Computed values

formula	space group	case	method	surface electron affinity [eV]
cinnabar (HgS)	P3221	(11-20) surface, ending in Hg over 2 S and 2 Hg, from the bulk band edges	HSE	4.11